Computed values

Q: What does r2SCAN+rVV10 give for Rb₂IrBrCl₅ (I4mm)?
A: The Ir 5d projected DOS at the Fermi level (states/eV per Ir atom) is 3.31, the Br 4p projected DOS at the Fermi level (states/eV per Br atom) is 0.50 and the Cl 3p projected DOS at the Fermi level (states/eV per Cl atom) is 0.41.